First-principles data

Task: estimate the r2SCAN+rVV10 result for triclinic BaK2Br6 [P-1].
Answer: magnetic moment per formula unit 0.00 μB

Q: What does PBE give for La2RuAlO6 [R-3] (remark: other calculations of this phase find no net moment)?
A: The magnetic moment per formula unit is 1.01 μB.